First-principles data

| formula | space group | system | theory | remark | result |
|---|---|---|---|---|---|
| TaBrCl4 | P-1 | - | r2SCAN+rVV10 | - | energy above hull 2 meV/atom; cohesive energy 4.04 eV/atom; density 4.11 g/cm³; formation energy with spin-orbit coupling -1.529 eV/atom |
| gallium(III) sulfide (Ga2S3) | Imm2 | Sn-on-Ga substitution (Sn_Ga) | DD-RSH-CAM | further charges may be stable | transition level above valence band (+1/-1) 1.88 eV; transition level below conduction band (+1/-1) 1.27 eV |
| CaIr2As2 | P3221 | - | DFT-r2SCAN | - | energy above hull 58 meV/atom; cohesive energy 5.09 eV/atom; density 9.59 g/cm³; formation energy with spin-orbit coupling -0.649 eV/atom |
| interface of AlAs0.375Sb0.625 with Al0.1875Ga0.8125As0.75Sb0.25 grown on InP(001) | - | - | HSE06+SOC | - | electron barrier from the first layer into the second -0.427 eV; hole barrier from the first layer into the second -0.115 eV; calculated first layer's gap 1.414 eV; calculated second layer's gap 0.872 eV |